DFT-r2SCAN predicts that Y5Mg5Fe4Al12Si6 [P4/mmm] has an energy above the convex hull of 126 meV atom⁻¹, a crystal binding energy relative to isolated atoms of 4.04 eV atom⁻¹, a DOS(EF) of 0.33 per eV per atom, a bare Sommerfeld coefficient of 25.0 mJ/(mol K²) and a density ρ of 3.79 g cm⁻³.
PBEsol+DMFT predicts that ScNbC2 [P63/mmc] has an electronic specific heat coefficient Cel/T of 1.468 mJ/(mol K²).
a learned potential, harmonic, at constant volume, without any electrons' part, on a structure that the potential relaxed and DFT didn't gives Nb₃Te₂ [I4/mmm] a MLIP harmonic CV(298 K) of 119.0 J/(mol K).
DFT-r2SCAN gives Pd₅TlP [P4/mmm] an energy above the convex hull of 0.0 meV atom⁻¹, a crystal binding energy relative to isolated atoms of 4.16 eV atom⁻¹, a DOS(EF) of 0.15 per eV per atom, a bare Sommerfeld coefficient of 2.38 mJ/(mol K²), a density ρ of 11.48 g cm⁻³ and a formation energy E_f calculated with spin–orbit coupling (SOC) of -0.451 eV atom⁻¹.
r2SCAN+rVV10 predicts that wurtzite mercury sulfide (HgS) has an energy above the convex hull of 44 meV atom⁻¹, a crystal binding energy relative to isolated atoms of 2.11 eV atom⁻¹, a DOS(EF) of 0.003 per eV per atom, a bare Sommerfeld coefficient of 0.014 mJ/(mol K²), a density ρ of 7.54 g cm⁻³ and a formation energy E_f calculated with spin–orbit coupling (SOC) of -0.210 eV atom⁻¹. In experiments on HgS (alpha, P3121), the density is 8.1 g/cm³ (298 K). In experiments on HgS (cinnabar, P3121), the formation enthalpy is -13.9 kcal/mol (298 K). In experiments on HgS (phase not stated), the cohesive energy is 398.3 kJ/mol, or 2.064 eV per atom (298 K).
PBEsol+DMFT predicts that Sc₂Ni₂Zn [Immm] (6 GPa) has an electronic specific heat coefficient Cel/T of 7.625 mJ/(mol K²).
r2SCAN+U predicts that Ca₂LaMn₂O₇ [Cmcm] has an energy above the convex hull of 3 meV atom⁻¹, a DOS(EF) of 0.05 per eV per atom, a bare Sommerfeld coefficient of 1.4 mJ/(mol K²) and a density ρ of 5.14 g cm⁻³.
DFT-r2SCAN gives MgAu₆Sn [P4/mmm] an energy above the convex hull of 65 meV atom⁻¹, a crystal binding energy relative to isolated atoms of 3.37 eV atom⁻¹, a DOS(EF) of 0.32 per eV per atom, a bare Sommerfeld coefficient of 6.08 mJ/(mol K²), a density ρ of 15.11 g cm⁻³ and a formation energy E_f calculated with spin–orbit coupling (SOC) of -0.174 eV atom⁻¹.